Mg2TiVIr2Zn2 [Pmn21], 2 + 2 superlattice by SG4 => atomic volume 14.5 Å³ per atom
trigonal MnF<sub>3</sub> (manganese fluoride) [P321, No. 150] by r2SCAN+U => formation energy per atom -2.75 eV per atom; vs experiment: MnF3 (C2/c): formation enthalpy = -1071 kJ/mol (298.15 K)
CaTiVO5 [C2/c] by r2SCAN+U => effective density of states for holes at T = 300 K 6.9e+19 per cm³, splitting between the top valence band and the next same-spin band 0.30 eV, splitting between the highest spin-up and highest spin-down valence states 2.55 eV
monoclinic Mg<sub>2</sub>RhIr intermetallic [Cm, No. 8] by DFT (r2SCAN) => DOS at the Fermi level (SOC included) 0.28 per eV per atom, cohesion energy calculated with SO coupling 4.16 eV per atom
In<sub>0.25</sub>Al<sub>0.625</sub>Ga<sub>0.125</sub>N/In<sub>x</sub>Ga<sub>1−x</sub>N (x = 0.0625) interface on a (0001) GaN substrate by HSE06 with spin–orbit coupling => calculated band gap E<sub>g</sub> of In<sub>0.25</sub>Al<sub>0.625</sub>Ga<sub>0.125</sub>N 3.343 eV, calculated band gap E<sub>g</sub> of In<sub>0.0625</sub>Ga<sub>0.9375</sub>N 2.962 eV
ZrIrPtCu [Pmmm] by DFT (r2SCAN) => DOS at the Fermi level (SOC included) 0.21 per eV per atom, cohesion energy calculated with SO coupling 5.99 eV per atom
rhombohedral Sr<sub>3</sub>ScRhO<sub>6</sub> (strontium scandium rhodium oxide) [R-3c, No. 167] by DFT (r2SCAN) => Fröhlich coupling constant α for electrons 6.34, hole Fröhlich coupling constant 3.64, hole polaron binding energy 211 meV, hole polaron effective mass 5.3 mₑ, average LO phonon energy 56 meV
orthorhombic BaSrCdLaTe<sub>4</sub> [Imma, No. 74], Imma atomic arrangement with 50% mixed pairs by DFT (r2SCAN) => atomic volume 36.4 Å³ per atom